First-principles data

At the r2SCAN level, the (112̄1) surface of Ba₂La₃Si₃O₁₂F [P6₃/m, #176] (top layer F (out of LaOF), then half a layer of Ba₂La₄, O, O, 2 O, O, LaO (out of LaOF) and SiO₂) shows a surface relaxation Δz of the outer F atoms (relative to the slab center, outward positive) of -0.14 Å.